Q: What does r²SCAN give for MgZr$_3$Fe$_8$ (space group R3m)?
A: The number of electrons in occupied 4d states per Zr atom is 3.2, the mean energy of the filled zirconium 4d states measured from the Fermi level is -2.22 eV, the number of electrons in occupied 3d states per Fe atom is 6.8 and the mean energy of the filled iron 3d states measured from the Fermi level is -2.33 eV.